First-principles data

With r²SCAN+rVV10, we obtain for intermetallic In$_2$Bi in Cmcm a band centre from the Fermi level (filled shells, Bi 6p) of -2.84 eV.
Calculations on intermetallic Sm$_2$Tl in Pmmn with r2SCAN yield an electrons per atom (filled shells, Sm 5d) of 2.1, a band centre from the Fermi level (filled shells, Sm 5d) of -1.29 eV, an electrons per atom (filled shells, Tl 6s) of 1.3, a band centre from the Fermi level (filled shells, Tl 6s) of -6.72 eV, an electrons per atom (filled shells, Tl 6p) of 2.4 and a band centre from the Fermi level (filled shells, Tl 6p) of -1.46 eV.
Calculations on KNbB2O6 in Pmn21 with HSE06 yield a theoretical band gap of 4.92 eV.
Calculations on BiO$_2$(100) on a MoSe$_2$(0001) substrate with r²SCAN+rVV10 yield a work of separation of 0.26 J/m², a shortest distance across of 3.42 Å and an interface dipole of -0.02 eV.
Calculations on nickel impurity on the Ti site at the C49 TiSi$_2$(021)/Si(110) interface (0.6×10¹⁴ per cm²) with r2SCAN (remark: another sort of site lies lower; a nearly equal site gives another shift; the contact is strongly strained; an idealized interface; this method failed its lab check) yield a segregation energy (from the interior of C49-TiSi2) of -1.26 eV.
With r²SCAN+rVV10, we obtain for LiNpICl$_4$ in C2/m a volume of 30.0 Å³/atom.
With r²SCAN+rVV10, we obtain for Ge$_3$H in R$\bar{3}$m an energy above hull of 73 meV/atom, a cohesive energy of 3.56 eV/atom and a density of 4.68 g/cm³.
Calculations on tetragonal ZrO$_2$(100) on an InGaAs$_2$(100) [zincblende (110)] substrate with r²SCAN+rVV10 yield a work of separation of 0.75 J/m², a shortest distance across of 1.82 Å and an interface dipole of -1.41 eV.
Calculations on Hf2NiSi2 in C2/m (-2.4% biaxial strain in the (001) plane) with AM05 yield a density of states within about 0.2 eV of the Fermi level of 0.504 states/eV per atom.
Calculations on Sc4B3C4 in Cmmm with r2SCAN yield an elastic constant (C11) of 342 GPa, an elastic constant (C12) of 59.6 GPa, an elastic constant (C13) of 88.4 GPa, an elastic constant (C22) of 308 GPa, an elastic constant (C23) of 61.3 GPa and an elastic constant (C33) of 308 GPa.
With r²SCAN+rVV10, we obtain for C6H6CuN2O4 in C2/c an elastic constant (C46) of 6.2 GPa.
With r2SCAN, we obtain for melilite-type Nd$_2$Be$_2$SiO$_7$ a highest phonon frequency of 1078 cm-1, a highest longitudinal phonon frequency at gamma of 1075 cm-1, a mean phonon frequency of 465 cm-1, a Debye temperature of the mean phonon frequency of 892 K, a widest phonon gap of 65 cm-1 and a zero point energy of 86.5 meV/atom.
Calculations on GaP$_{0.3125}$As$_{0.6875}$/In$_{0.4375}$Ga$_{0.5625}$As$_{0.0625}$P$_{0.9375}$, pseudomorphic on GaAs(001) with HSE06+SOC yield an electron barrier from the first layer into the second of -0.00168 eV, a hole barrier from the first layer into the second of 0.334 eV, a theoretical first layer's gap of 1.55 eV and a theoretical second layer's gap of 1.88 eV.
Calculations on intermetallic PrAuPb in P6$_3$mc with PET-OMat-S (machine-learned potential) yield a formation energy of -0.67 eV/atom.
With r²SCAN+rVV10, we obtain for C17H10Br2O4S in P-1 a field gradient Vzz (S) of -1.58 ×10²¹ V/m², a field gradient's asymmetry (S) of 0.43, a quadrupole coupling size (S) of 2.66 MHz and a highest NQR line (S) of 1.37 MHz.
Measurements on LiAs (P21/c) find a density of 3.77 g/cm³ (monoclinic, X-ray). With r2SCAN, we obtain for lithium monoarsenide in P2$_1$/c an energy above hull of 0.0 meV/atom, a cohesive energy of 2.80 eV/atom and a density of 3.76 g/cm³.
With r²SCAN+D3(BJ), we obtain for a sheet of Hf$_2$TaS$_4$Se$_2$ in C2/m (1 layer) a cleavage energy of 0.36 J/m2.
Calculations on Mn2Se3S in Pm with r²SCAN+rVV10 (remark: metallic, and in good metals electrons carry most of the heat) yield a bulk over shear modulus of 1.75, a longitudinal sound speed of 3.51 km/s, a transverse sound speed of 2.00 km/s, a mean sound speed of 2.22 km/s, a Debye temperature of 243 K and a minimum lattice thermal conductivity of 0.56 W/(m K).
Calculations on the manganese antimonide Mn$_3$Sb$_2$ in R$\bar{3}$m with r2SCAN yield a states at the Fermi level per eV per atom of its element (Mn 3d) of 0.50, a states at the Fermi level per eV per atom of its element (Sb 5s) of 0.019 and a states at the Fermi level per eV per atom of its element (Sb 5p) of 0.30.
Calculations on holes in ScSbSe$_3$ in R3m with HSE06+SOC yield a highest power factor over relaxation time (300 K) of 4.3 ×10¹⁰ W/(m K² s), a highest power factor over relaxation time (600 K) of 13 ×10¹⁰ W/(m K² s) and a highest power factor over relaxation time (900 K) of 22 ×10¹⁰ W/(m K² s).
Calculations on the cesium thallium plutonium chloride CsTlPuCl$_6$ in Cc with r²SCAN+U yield a site moments (Pu) of 3.86 μB.
Calculations on the silver tantalum sulfide AgTaS$_3$ in Cmcm with HSE06+SOC yield a undoped Seebeck coefficient (a, 300 K) of -236 μV/K, a undoped Seebeck coefficient (a, 600 K) of -125 μV/K, a undoped Seebeck coefficient (a, 900 K) of -98 μV/K, a undoped Seebeck coefficient (b, 300 K) of -213 μV/K, a undoped Seebeck coefficient (b, 600 K) of -100 μV/K and a undoped Seebeck coefficient (b, 900 K) of -60 μV/K.
With r2SCAN, we obtain for the ruthenium zinc silicide Ru$_2$ZnSi in Fm$\bar{3}$m a unscreened plasma energy of free electrons of 6.99 eV, a lowest plasmon of 2.04 eV, a width of clear window above plasmon of 0.00 eV, a plasmonic quality −ε1/ε2 at 633 nm of 0.53, a sunlight absorbed by an opaque piece of 33 % and a daylight through a 10 nm film of 52 %.
Calculations on Ca5MgS6 in C2/m with r2SCAN yield a highest phonon frequency of 362 cm-1, a highest longitudinal phonon frequency at gamma of 362 cm-1, a mean phonon frequency of 203 cm-1, a Debye temperature of the mean phonon frequency of 388 K, a widest phonon gap of 0 cm-1 and a zero point energy of 37.7 meV/atom.